Computed values

compound; space group; system; method; remark; result
monoclinic Sr2GaSn2; C2/m; -; r²SCAN; -; E_f -0.63 eV atom⁻¹
tetragonal Rh6CuNiAl4; I4/mmm; (001) plane strained biaxially by +2.4%; PBEsol+DMFT; -; "largest paramagnetic-state d-shell local moment at long times 0.809 Bohr magnetons; max. d-shell μ_inst 1.156 Bohr magnetons"
trigonal KSrPrBr6; P-31c; -; r2SCAN+rVV10 shifted to the HSE06 gap; 4f levels left out; "direct-transition absorption onset at α = 1 × 10⁴ cm⁻¹ 5.49 eV; computed energy difference ΔE (absorption onset minus band gap) 0.14 eV; direct-transition absorption onset at α = 10 × 10⁴ cm⁻¹ 5.56 eV; coefficient of direct absorption for 589 nm light 0.00 per μm; ideal solar cell efficiency η (thickness L = 0.5 μm, direct absorption) 0.0 %"
rhombohedral Na2Mn3I2Cl6; R-3m; -; r2SCAN+U+rVV10; -; "computed direct band gap 3.44 eV; bandgap calculated with spin–orbit coupling (SOC) 3.24 eV"
tetragonal GaAlSb2; I-42d; -; r2SCAN+rVV10; -; "G-modulus 33 GPa; E-modulus 84 GPa"
orthorhombic Au2Zn3Al; Cmcm; -; r²SCAN; -; "color coordinate L* 78; CIE 1976 a* coordinate 0.00; CIE b* -3; CIE 1976 a,b chroma 3"
orthorhombic Li2MgBr4; Cmmm; -; r²SCAN; -; r2SCAN band gap without spin-orbit coupling 5.41 eV
orthorhombic Ga2TaPO8; Cmmm; P = 6 GPa; PBEsol; -; Debye temperature (elastic) 647.4 K
CuRuTa2; P4/mmm; -; PBEsol; -; V/N 15.0 A^3/atom
monoclinic Tl2U3Te6; C2/m; -; r2SCAN+rVV10; -; "minimum U–Te interatomic distance 3.11 Å; minimum Tl–Te interatomic distance 3.42 Å"
monoclinic Bi2Mo3O12; C2/c; -; r²SCAN; -; "Fröhlich coupling constant α for holes 3.78; polaron binding energy Ep (holes) 187 meV; polaron-renormalised hole mass 3.8 mₑ; averaged LO-phonon energy ELO 47 meV"
CsTl2Pb; P21/m; -; r²SCAN; -; N(EF) with SOC 0.43 per eV per atom
amorphous Al2O3–La2O3 (80 mol% Al2O3, 20 mol% La2O3); -; -; r2SCAN+rVV10; a learned potential made the glass; "harmonic lattice specific heat CV at 100 K 0.201 J g⁻¹ K⁻¹; harmonic lattice specific heat CV at 150 K 0.324 J g⁻¹ K⁻¹; harmonic lattice specific heat CV at 200 K 0.428 J g⁻¹ K⁻¹; harmonic lattice specific heat CV at 250 K 0.512 J g⁻¹ K⁻¹; harmonic lattice specific heat CV at 300 K 0.578 J g⁻¹ K⁻¹; harmonic lattice specific heat CV at 400 K 0.668 J g⁻¹ K⁻¹"
tetragonal Ni9Zn2Al; P4/mmm; -; r²SCAN; -; "principal component of the electric field gradient at the zinc site 0.20 ×10²¹ V/m²; Zn-site field-gradient asymmetry parameter 0.00; magnitude of the Zn quadrupole coupling constant 0.598 MHz; highest pure quadrupole resonance frequency of zinc 0.179 MHz; principal component of the electric field gradient at the aluminum site -0.18 ×10²¹ V/m²; Al-site field-gradient asymmetry parameter 0.00"
TaS3; C2/m; at 600 K; r2SCAN+rVV10; "metallic, and in good metals electrons carry most of the heat; the lattice part leaves out scattering by electrons, so may be too high"; "lattice thermal conductivity along the a axis 0.70 W/(m·K); phonon thermal conductivity along b 8.8 W/(m·K); lattice thermal conductivity along [001] 1.7 W/(m·K)"
monoclinic CsSnI2Cl; Cm; -; HSE06; -; computed bandgap 0.70 eV
monoclinic MoCo2NiSi5; Cm; -0.5% strain applied along the [001] axis; GFN1-xTB (tight binding); -; "energy difference ΔE with respect to the unstrained lattice 0.064 meV atom⁻¹; uniaxial stress (tension positive) -0.375 GPa"
rhombohedral BaScB2O6; R-3; +1% strain applied along the [1-100] axis; SevenNet-0 (machine-learned potential); -; "energy difference ΔE with respect to the unstrained lattice 0.381 meV atom⁻¹; uniaxial stress (tension positive) 0.917 GPa"
trigonal GaAlAs2; P-3m1; (11-20) slab, 5.6 Å thick film; r2SCAN+rVV10+SOC; doubtful: the cell's symmetry or starting geometry may have kept it from a lower structure; workfunction 5.39 eV
triclinic NiV2Te2O10; P-1; -; r²SCAN; -; "G-modulus 55 GPa; E-modulus 130 GPa"
monoclinic AuTlBr4; C2/m; -; HSE06; -; computed smallest valence-to-conduction band gap at the same k-point 1.663 eV
AlGaN2(100) (Pmc2_1) [wurtzite (11-20)] on top of Pr2O3(01-11) (P-3m1); -; -; r2SCAN+rVV10 with HSE06 band edges; 4f levels left out; "band offset VBM(AlGaN2) − VBM(Pr2O3) 0.942 eV; band offset CBM(AlGaN2) − CBM(Pr2O3) 0.135 eV"
triclinic Bi6Ti3MoO18; P1; -; r2SCAN+SOC; -; band gap Eg including spin-orbit coupling (r2SCAN) 2.41 eV
Rb2ZnU3S8; R3m; -; r2SCAN+rVV10; -; net spin moment 0.43 Bohr magnetons per atom